Simulation summary

Crystal & Symmetry & System & Functional & Remark & Result \\
\hline
Ge8Se36S56 glass (at.%) & - & - & r2SCAN+rVV10 & a learned potential made the glass & mean Born charge of Ge 2.39 e; mean Born charge of S -0.36 e; mean Born charge of Se 0.01 e \\
SrCa2Pt7B2 & R-3m & - & r²SCAN & - & size of the Ca NMR quadrupolar coupling CQ 0.097 MHz; highest ν_NQR(Ca) 0.021 MHz; B quadrupolar asymmetry parameter ηQ 0.00 \\
WSi2N4 on PbFI & - & - & r2SCAN+rVV10 with HSE06 band edges & this method failed a lab check: barrier for holes & barrier height for holes going from PbFI to WSi2N4 -1.29 eV \\
CsKO8BrCl & R3m & - & HSE06+BSE & - & Eb (lowest direct exciton) 3.493 eV; EX (lowest bright state) 4.309 eV \\
InBr3 & C2/m & evaluated at temperature T = 600 K & r2SCAN+rVV10 & - & lattice contribution to the thermal conductivity parallel to a 1.0 W/m-K; lattice thermal conductivity along the b axis 0.96 W/m-K; κph ∥ c 0.39 W/m-K \\
Sn5TeSe5 & P-1 & - & r2SCAN+SOC & - & DOS within ~0.4 eV of EF 0.397 states/eV per atom \\
TiNiPt6 & P4/mmm & (111) surface & r²SCAN & - & γ_surf 2.17 J m⁻² \\
ordered ZnTe0.75Se0.25 & P-43m & Te-site vacancy (V_Te), under the most favorable growth conditions for the defect & r2SCAN+rVV10 with HSE06 band edges & - & formation energy for EF in the middle of the band gap 2.42 eV \\
C3H10Mn2N2Se2 & Cmc21 & - & r2SCAN+rVV10 & - & volume 11.5 Å³ per atom \\
WTeO6 & Fm-3m & - & HSE06 & - & theoretical smallest valence-to-conduction band separation at the same k-point 3.35 eV; theoretical electronic band gap Eg with SOC included 3.32 eV; theoretical smallest same-k valence-to-conduction gap with SOC 3.34 eV \\
RbK5H6 & C2/m & - & r²SCAN & - & E(VB) − E(VB−1) 0.00 eV \\
skippenite (Bi2TeSe2) & - & - & r2SCAN+rVV10 & - & nearest-neighbour bond length d(Bi–Se) 2.87 Å; nearest-neighbour bond length d(Bi–Te) 3.24 Å \\
TlSe-type In0.5Ga0.5Te & - & electrons & HSE06+SOC & - & max. power factor/τ (T = 300 K) 8.2 ×10¹⁰ W/(m K² s); max. power factor/τ (T = 600 K) 25 ×10¹⁰ W/(m K² s); max. power factor/τ (T = 900 K) 43 ×10¹⁰ W/(m K² s) \\
NbFe4Co & F-43m & - & GGA-PBEsol & - & unit cell dimension a 6.557 Å; mass density 8.839 g/cm³; nearest-neighbor distance averaged over all atoms 2.447 Å \\
Rb2Ca2UO6 & C2/m & - & r2SCAN shifted to the HSE06 gap & - & lowest photon energy with direct absorption coefficient α_dir ≥ 1 μm⁻¹ 4.95 eV; theoretical excess of the optical onset over the energy gap 0.74 eV; lowest photon energy with direct absorption coefficient α_dir ≥ 10 μm⁻¹ 5.22 eV; α_direct at λ = 589 nm 0.00 per μm; ideal solar cell efficiency for a 0.5 μm thick absorber with direct absorption only 0.0 % \\
Tl3PaS4 & Cmmm & - & r2SCAN+rVV10 & - & electron band mass 2.40 m0 \\